{"compound": "Hf3WC4", "space_group": "Pm-3m", "method": "PET-OMAD-S (machine-learned potential)", "shear modulus (Hill average) [GPa]": 169.8, "Young's modulus (Hill average) [GPa]": 417.4, "elastic constant C11 [GPa]": 564.2, "elastic constant C12 [GPa]": 102.6, "elastic constant C44 [GPa]": 138.1, "Poisson's ratio (Hill average)": 0.229}
{"compound": "NaGeAs", "space_group": "R3m", "method": "DFT (LDA)", "shear modulus (Hill average) [GPa]": 24.20, "Young's modulus (Hill average) [GPa]": 60.36, "elastic constant C11 [GPa]": 95.44, "elastic constant C12 [GPa]": 22.10, "elastic constant C13 [GPa]": 19.32}
{"compound": "Ca4PdS6", "space_group": "R-3c", "method": "DFT-PBEsol", "shear modulus (Hill average) [GPa]": 22.62, "Young's modulus (Hill average) [GPa]": 58.94, "elastic constant C11 [GPa]": 84.33, "elastic constant C12 [GPa]": 38.76, "elastic constant C13 [GPa]": 27.76}
{"compound": "NiSn2", "space_group": "I4/mcm", "method": "PET-OMat-S (machine-learned potential)", "shear modulus (Hill average) [GPa]": 28.86, "Young's modulus (Hill average) [GPa]": 77.76, "elastic constant C11 [GPa]": 133.4, "elastic constant C12 [GPa]": 51.89, "elastic constant C13 [GPa]": 63.78, "elastic constant C33 [GPa]": 137.3}
{"compound": "TaNb3As4", "space_group": "Cm", "method": "MACE-MPA-0 (machine-learned potential)", "shear modulus (Hill average) [GPa]": 105.4, "Young's modulus (Hill average) [GPa]": 265.8, "Poisson's ratio (Hill average)": 0.261, "longitudinal speed of sound in a polycrystal [km/s]": 6.010, "transverse speed of sound in a polycrystal [km/s]": 3.418, "elastic Debye temperature [K]": 435.9}
{"compound": "Sc2VAsO8", "space_group": "I-4m2", "method": "PET-MAD-S 1.6 (machine-learned potential)", "shear modulus (Hill average) [GPa]": 63.49, "Young's modulus (Hill average) [GPa]": 167.6, "highest zone-centre vibration of the computed cell [cm⁻¹]": 918.0, "energy of mixing from ScVO4 and ScAsO4 in the I41/amd structure [meV/atom]": -3.191, "Poisson's ratio (Hill average)": 0.320, "longitudinal speed of sound in a polycrystal [km/s]": 7.671}
{"compound": "Ga5AlP4Bi2", "space_group": "Pmm2", "method": "PET-OMat-S (machine-learned potential)", "shear modulus (Hill average) [GPa]": 32.31, "Young's modulus (Hill average) [GPa]": 81.51, "Poisson's ratio (Hill average)": 0.261, "longitudinal speed of sound in a polycrystal [km/s]": 4.394, "transverse speed of sound in a polycrystal [km/s]": 2.498, "elastic Debye temperature [K]": 284.6}
{"compound": "SrCaNI", "space_group": "R-3m", "method": "DFT (LDA)", "shear modulus (Hill average) [GPa]": 35.38, "Young's modulus (Hill average) [GPa]": 88.18, "elastic constant C11 [GPa]": 113.4, "elastic constant C12 [GPa]": 37.32, "elastic constant C13 [GPa]": 29.29}
{"compound": "BiSb3Se2Te4", "space_group": "Pm", "method": "rVV10", "shear modulus (Hill average) [GPa]": 20.04, "Young's modulus (Hill average) [GPa]": 50.36, "highest zone-centre vibration of the computed cell [cm⁻¹]": 162.6, "energy of mixing from Sb2SeTe2 and Bi2SeTe2 in the R-3m structure [meV/atom]": 1.203, "Poisson's ratio (Hill average)": 0.257}
{"compound": "La3MnFeSb3O14", "space_group": "R-3m", "method": "SevenNet-0 (machine-learned potential)", "shear modulus (Hill average) [GPa]": 67.30, "Young's modulus (Hill average) [GPa]": 174.7, "elastic constant C11 [GPa]": 226.8, "elastic constant C12 [GPa]": 93.08, "elastic constant C13 [GPa]": 103.9, "elastic constant C33 [GPa]": 244.4}
{"compound": "KLaZr2O6", "space_group": "P4/mmm", "method": "MACE-MPA-0 (machine-learned potential)", "shear modulus (Hill average) [GPa]": 79.35, "Young's modulus (Hill average) [GPa]": 205.0, "elastic constant C11 [GPa]": 291.8, "elastic constant C12 [GPa]": 82.64, "elastic constant C13 [GPa]": 99.58, "elastic constant C33 [GPa]": 334.2}
{"compound": "MgHg2Zn2Se5", "space_group": "R3m", "system": "using the CdHg2Zn2Se5 cell parameters", "method": "DFT-PBEsol", "shear modulus (Hill average) [GPa]": 17.72, "Young's modulus (Hill average) [GPa]": 47.58, "elastic constant C11 [GPa]": 73.25, "elastic constant C12 [GPa]": 38.58, "elastic constant C13 [GPa]": 34.81, "elastic constant C33 [GPa]": 91.95}
{"compound": "K3Na3Bi2", "space_group": "P3m1", "method": "DFT-PBEsol", "shear modulus (Hill average) [GPa]": 8.20, "Young's modulus (Hill average) [GPa]": 20.68, "elastic constant C11 [GPa]": 29.03, "elastic constant C12 [GPa]": 10.49, "elastic constant C13 [GPa]": 6.15, "elastic constant C33 [GPa]": 26.71}
{"compound": "Na3Ca3AsSb2", "space_group": "P-62m", "method": "PET-OMat-S (machine-learned potential)", "shear modulus (Hill average) [GPa]": 24.49, "Young's modulus (Hill average) [GPa]": 59.17, "elastic constant C11 [GPa]": 64.15, "elastic constant C12 [GPa]": 16.48, "elastic constant C13 [GPa]": 17.96, "elastic constant C33 [GPa]": 71.27}
{"compound": "Nb6TiPt", "space_group": "Pm-3", "method": "PET-OMat-S (machine-learned potential)", "shear modulus (Hill average) [GPa]": 52.34, "Young's modulus (Hill average) [GPa]": 142.0, "elastic constant C11 [GPa]": 270.5, "elastic constant C12 [GPa]": 111.8, "elastic constant C44 [GPa]": 39.38, "Poisson's ratio (Hill average)": 0.356}
{"compound": "chalcopyrite AgAlSe2", "space_group": "I-42d", "method": "DFT-r2SCAN", "shear modulus (Hill average) [GPa]": 17.73, "Young's modulus (Hill average) [GPa]": 48.40, "elastic constant C11 [GPa]": 78.93, "elastic constant C12 [GPa]": 51.37, "elastic constant C13 [GPa]": 51.97, "elastic constant C33 [GPa]": 69.89}
{"compound": "Sb3GaS3Se3", "space_group": "R3", "method": "SevenNet-l3i5 (machine-learned potential)", "remark": "doubtful: it relaxed to a cell whose proportions differ from the given one's by over 8%", "shear modulus (Hill average) [GPa]": 4.00, "Young's modulus (Hill average) [GPa]": 11.15, "elastic constant C11 [GPa]": 41.72, "elastic constant C12 [GPa]": 24.24, "elastic constant C13 [GPa]": 13.25, "elastic constant C33 [GPa]": 13.08}
{"compound": "HfCo3B", "space_group": "Pm-3m", "method": "DFT-PBEsol", "shear modulus (Hill average) [GPa]": 114.7, "Young's modulus (Hill average) [GPa]": 296.4, "elastic constant C11 [GPa]": 465.5, "elastic constant C12 [GPa]": 124.2, "elastic constant C44 [GPa]": 87.45, "Poisson's ratio (Hill average)": 0.292}
{"compound": "NaRa2O6I", "space_group": "Fm-3m", "method": "PET-MAD-S 1.6 (machine-learned potential)", "shear modulus (Hill average) [GPa]": 46.27, "Young's modulus (Hill average) [GPa]": 114.3, "elastic constant C11 [GPa]": 127.0, "elastic constant C12 [GPa]": 44.22, "elastic constant C44 [GPa]": 49.84, "Poisson's ratio (Hill average)": 0.235}
{"compound": "Ba2SrInN", "space_group": "P4/mmm", "method": "MACE-MPA-0 (machine-learned potential)", "shear modulus (Hill average) [GPa]": 15.64, "Young's modulus (Hill average) [GPa]": 40.09, "elastic constant C11 [GPa]": 52.09, "elastic constant C12 [GPa]": 20.06, "elastic constant C13 [GPa]": 21.90, "elastic constant C33 [GPa]": 44.22}
{"compound": "Zn2HgSe2Te", "space_group": "Cm", "method": "DFT-PBEsol", "shear modulus (Hill average) [GPa]": 21.96, "Young's modulus (Hill average) [GPa]": 58.21, "Poisson's ratio (Hill average)": 0.325, "longitudinal speed of sound in a polycrystal [km/s]": 3.601, "transverse speed of sound in a polycrystal [km/s]": 1.833}
{"compound": "La8PdSn2", "space_group": "C2/m", "method": "PET-OMat-S (machine-learned potential)", "shear modulus (Hill average) [GPa]": 12.48, "Young's modulus (Hill average) [GPa]": 33.68, "Poisson's ratio (Hill average)": 0.350, "longitudinal speed of sound in a polycrystal [km/s]": 2.824, "transverse speed of sound in a polycrystal [km/s]": 1.357, "elastic Debye temperature [K]": 142.5}
{"compound": "YAgTe2", "space_group": "P2_12_12_1", "method": "PET-OMat-S (machine-learned potential)", "shear modulus (Hill average) [GPa]": 16.16, "Young's modulus (Hill average) [GPa]": 42.46, "Poisson's ratio (Hill average)": 0.314, "longitudinal speed of sound in a polycrystal [km/s]": 3.089, "transverse speed of sound in a polycrystal [km/s]": 1.609, "elastic Debye temperature [K]": 172.4}
{"compound": "ordered Zr3In0.5Al0.5", "space_group": "Pm-3", "method": "SevenNet-l3i5 (machine-learned potential)", "shear modulus (Hill average) [GPa]": 21.71, "Young's modulus (Hill average) [GPa]": 60.06, "elastic constant C11 [GPa]": 134.4, "elastic constant C12 [GPa]": 61.86, "elastic constant C44 [GPa]": 15.19, "Poisson's ratio (Hill average)": 0.384}